Calculated properties

| Compound | Symmetry | Case | Method | Remark | Result |
|---|---|---|---|---|---|
| triclinic CsS3 | P-1, #2 | electrons in the conduction band | r2SCAN + SOC | - | Seebeck coefficient α for a doping density of 1e+18/cm³ at 900 K -726 μV K⁻¹; Seebeck coefficient α for a doping density of 1e+19/cm³ at 900 K -528 μV K⁻¹; Seebeck coefficient α for a doping density of 1e+20/cm³ at 900 K -331 μV K⁻¹; Seebeck coefficient α for a doping density of 1e+21/cm³ at 900 K -149 μV K⁻¹ |
| cubic LiHf2S4(310) surface | Fd-3m, #227 | - | r2SCAN+rVV10 | - | surface energy 0.88 J/m2 |
| monoclinic C4H5CdClN2O3 | P21/c, #14 | - | r2SCAN+rVV10 | - | calculated bandgap energy 4.44 eV |
| rhombohedral CsK2BiF6 | R3, #146 | - | PBEsol | doubtful | directional harmonic mean hole mass ⟨1/mh*⟩⁻¹ 5.190 mₑ |